Formula & Space group & Functional & Result \\
\hline
Zr$_4$FeNiBi$_2$ & Pm, no. 6 & MACE-MPA-0 (machine-learned potential) & unit cell volume 166.6 Å³; number of atoms in the cell 8; volume per atom 20.83 Å³ \\
Zr$_6$CuGaGe & P$\bar{6}$, no. 174 & PET-OMat-S (machine-learned potential) & conventional cell volume (Z = 1) 181.7 Å³ \\